Computed values

| Crystal | Space group | Method | Remark | Result |
|---|---|---|---|---|
| FO2V | P3121, No. 152 | HSE06 hybrid DFT | - | unit cell volume 150.0 Å³; number of formula units Z 3 |
| Sr2LaAl2NbO9 | P-3m1 | HSE06 hybrid DFT | - | volume of the conventional unit cell 171.6 Å³; number of atoms in the cell 15; volume per atom 11.44 Å³ |
| Ca4N2S | Cmcm | r2SCAN+rVV10 | - | unit cell volume (28 atoms) 523.3 Å³ |
| AcAg2As4La | Cm, No. 8 | r2SCAN meta-GGA | - | unit cell volume 379.4 Å³; number of formula units Z 2 |
| F4LiMo | P2/c, No. 13 | DFT (PBE) | - | volume of the unit cell (Z = 2) 133.8 Å³; volume per atom 11.15 Å³ |
| AlLiMgO3 | P3112, No. 151 | r2SCAN meta-GGA | - | unit cell volume (Z = 3) 149.0 Å³ |
| GeF4 | I4/mmm | PET-MAD-S 1.6+D3(BJ) (machine-learned potential) | - | volume of the unit cell (Z = 2) 113.2 Å³; volume per atom 11.32 Å³ |
| orthorhombic InS | Pnnm | MACE-MPA-0+D3(BJ) (machine-learned potential) | - | cell volume V (8 atoms) 187.1 Å³ |
| ScSi3Y | Fmmm, No. 69 | r2SCAN meta-GGA | - | volume of the unit cell 771.2 Å³; number of atoms in the cell 40 |
| Ta10NiIr | P-1 | r2SCAN meta-GGA | - | volume of the conventional unit cell (Z = 1) 204.7 Å³; volume per atom 17.06 Å³ |
| O5PdZn4 | P2/m, No. 10 | r2SCAN meta-GGA | - | volume of the conventional unit cell 237.6 Å³; number of formula units Z 2 |
| FTl-I | - | rev-vdW-DF2 | - | unit cell volume (Z = 2) 87.48 Å³; volume per atom 21.87 Å³ |
| Cl4CsIn | P42/nmc, No. 137 | DFT (PBEsol) | - | conventional cell volume (Z = 2) 451.7 Å³ |
| Mg2CdV2O8 | P21/c | r2SCAN meta-GGA | - | volume of the conventional unit cell (26 atoms) 374.1 Å³ |
| AlPr2Te | Cmcm, No. 63 | r2SCAN meta-GGA | - | cell volume V (16 atoms) 495.7 Å³ |
| MnPd5 | P-62m | HISS | not the ground state | unit cell volume 91.06 Å³; number of atoms in the cell 6 |
| HgSc2Tl | Fm-3m, No. 225 | r2SCAN meta-GGA | - | unit cell volume (16 atoms) 354.6 Å³; volume per atom 22.16 Å³ |
| CrFeNb2 | P4/mmm, No. 123 | r2SCAN meta-GGA | - | unit-cell volume (Z = 1) 58.68 Å³ |
| Ge15PoSb32Zn16 | P-4, No. 81 | HSEsol | - | volume of the conventional unit cell (64 atoms) 1813 Å³; volume per atom 28.33 Å³ |
| ScMnPt4 | F-43m | rMS-RPBEl | - | volume of the conventional unit cell 404.4 Å³; number of atoms in the cell 24; volume per atom 16.85 Å³ |
| Ag5AuIn2 | I4/mmm, No. 139 | PET-OMAD-S (machine-learned potential) | - | conventional cell volume (16 atoms) 284.6 Å³ |
| BiSSbSeTe | Cm, No. 8 | PET-OMat-S+D3(BJ) (machine-learned potential) | - | unit cell volume 567.4 Å³; number of atoms in the cell 20 |
| Ge4S7O | P1 | DFT-LDA | - | cell volume V (Z = 1) 249.9 Å³ |
| ordered Na0.5Li0.5NbS2 | P-3m1, No. 164 | DFT (PBEsol) | - | unit cell volume (8 atoms) 131.2 Å³ |